La₂NiP (space group Pnma); r2SCAN meta-GGA; cell volume: 377.6 Å³; number of formula units Z: 4
PbSn₄S₂Te₃ (space group I4mm); r2SCAN meta-GGA; volume of the unit cell: 611.0 Å³; number of atoms in the cell: 20